DFT results

Crystal & Space group & Theory & Conventional cell volume [Å³] & Number of formula units Z \\
\hline
Zr2SrCaO6 & Cmmm & MACE-MPA-0+D3(BJ) (machine-learned potential) & 276.0 & 2 \\